- orthorhombic Fr<sub>2</sub>ZnS<sub>2</sub> (francium zinc sulfide) (space group Ibam): r2SCAN+rVV10 electron mass (along c) 0.24 m_e, electron mass (along a) 0.24 m_e, electron mass (along b) 0.25 m_e
- monoclinic LiAgYCl<sub>5</sub> (lithium silver yttrium chloride) (space group C2/c): r2SCAN+rVV10 electron mass (at 18° from c) 0.68 m_e, electron mass (at 18° from the normal to the bc plane) 1.2 m_e, electron mass (along b) 2.0 m_e
- CuP4Se3I (space group Cmce): r2SCAN+rVV10 electron mass (along c) 1.1 m_e, electron mass (along a) 1.2 m_e, electron mass (along b) 4.2 m_e
- NdBr3 (space group Cmcm): r2SCAN+rVV10 electron mass (along a) 0.90 m_e, electron mass (along b) 1.1 m_e, electron mass (along c) 1.3 m_e
- monoclinic LiBaGdS<sub>3</sub> (lithium barium gadolinium sulfide) (space group C2/m): r²SCAN electron mass (along b) 0.34 m_e, electron mass (along c) 0.43 m_e, electron mass (normal to the bc plane) 0.90 m_e
- orthorhombic KMgMoF<sub>6</sub> (potassium magnesium molybdenum fluoride) (space group Imma): r2SCAN+U electron mass (along b) 0.54 m_e, electron mass (along c) 1.4 m_e, electron mass (along a) 1.6 m_e
- Ca3Cu2Zn2As4 (space group P-3m1): r²SCAN electron mass (in the ab plane) 0.13 m_e, electron mass (along c) 5.8 m_e
- SrCa2WO6 (space group R3): r²SCAN electron mass (in the ab plane) 12 m_e, electron mass (along c) 4.0 m_e